DFT results

With r2SCAN, we obtain for MgAu₅ (space group C2/m, no. 12) a mean net atomic charge of Mg from Bader analysis of 1.65 e and a mean net atomic charge of Au from Bader analysis of -0.33 e. With r2SCAN, we obtain for TaNbMoFe (space group F-43m, no. 216) a mean net atomic charge of Ta from Bader analysis of 0.64 e, a mean net atomic charge of Nb from Bader analysis of 0.78 e, a mean net atomic charge of Mo from Bader analysis of -0.76 e and a mean net atomic charge of Fe from Bader analysis of -0.66 e. With r2SCAN, we obtain for ZrGa₂Al₆ (space group C2/m, no. 12) a mean net atomic charge of Zr from Bader analysis of 1.03 e, a mean net atomic charge of Ga from Bader analysis of -0.87 e and a mean net atomic charge of Al from Bader analysis of 0.12 e. With r2SCAN+rVV10, we obtain for BaIn₂P₂ (space group P2₁/m, no. 11) a mean net atomic charge of Ba from Bader analysis of 1.37 e, a mean net atomic charge of In from Bader analysis of 0.58 e and a mean net atomic charge of P from Bader analysis of -1.27 e. Calculations on SrAu₂As₄ (space group Fddd, no. 70) with r2SCAN+rVV10 yield a mean net atomic charge of Sr from Bader analysis of 1.53 e, a mean net atomic charge of Au from Bader analysis of -0.43 e and a mean net atomic charge of As from Bader analysis of -0.17 e. Calculations on Mg₄RhSn₂ (space group Cmmm, no. 65) with r2SCAN yield a mean net atomic charge of Mg from Bader analysis of 1.48 e, a mean net atomic charge of Rh from Bader analysis of -2.21 e and a mean net atomic charge of Sn from Bader analysis of -1.86 e. Calculations on Y₃Si₂ (space group P4/mbm, no. 127) with r2SCAN yield a mean net atomic charge of Y from Bader analysis of 1.27 e and a mean net atomic charge of Si from Bader analysis of -1.91 e. With r2SCAN+U, we obtain for pyrochlore Hg₂Mn₂SF₆ a mean net atomic charge of Hg from Bader analysis of 0.98 e, a mean net atomic charge of Mn from Bader analysis of 1.65 e, a mean net atomic charge of S from Bader analysis of -0.36 e and a mean net atomic charge of F from Bader analysis of -0.82 e. With r2SCAN+rVV10, we obtain for La₃IrBiO (space group P2₁/m, no. 11) a mean net atomic charge of La from Bader analysis of 1.59 e, a mean net atomic charge of Ir from Bader analysis of -1.84 e, a mean net atomic charge of Bi from Bader analysis of -1.57 e and a mean net atomic charge of O from Bader analysis of -1.36 e. Calculations on NaLuCl4 (space group Pbcn) with r2SCAN+rVV10 yield a mean net atomic charge of Na from Bader analysis of 0.89 e, a mean net atomic charge of Lu from Bader analysis of 2.13 e and a mean net atomic charge of Cl from Bader analysis of -0.76 e. With r2SCAN, we obtain for BaPdGeSi2 (space group I4mm) a mean net atomic charge of Ba from Bader analysis of 1.24 e, a mean net atomic charge of Pd from Bader analysis of -0.93 e, a mean net atomic charge of Ge from Bader analysis of -0.47 e and a mean net atomic charge of Si from Bader analysis of 0.08 e. Calculations on C₁₆H₁₁N₃PtS₄ (space group P-1, no. 2) with r2SCAN+rVV10 yield a mean net atomic charge of Pt from Bader analysis of 0.53 e, a mean net atomic charge of C from Bader analysis of 0.12 e, a mean net atomic charge of N from Bader analysis of -1.24 e and a mean net atomic charge of S from Bader analysis of 0.05 e. With r2SCAN, we obtain for YMgAl (space group P-62m) a mean net atomic charge of Y from Bader analysis of 1.46 e, a mean net atomic charge of Mg from Bader analysis of 1.34 e and a mean net atomic charge of Al from Bader analysis of -2.80 e. Calculations on EuPb (space group P4/mmm) with r2SCAN yield a mean net atomic charge of Eu from Bader analysis of 1.17 e and a mean net atomic charge of Pb from Bader analysis of -1.17 e. With r2SCAN+U, we obtain for La3TiO6 (space group Cmc21) a mean net atomic charge of La from Bader analysis of 2.12 e, a mean net atomic charge of Ti from Bader analysis of 1.92 e and a mean net atomic charge of O from Bader analysis of -1.38 e. With r2SCAN+rVV10, we obtain for NaCeSe₂ (space group R-3m, no. 166) a mean net atomic charge of Na from Bader analysis of 0.86 e, a mean net atomic charge of Ce from Bader analysis of 1.80 e and a mean net atomic charge of Se from Bader analysis of -1.33 e.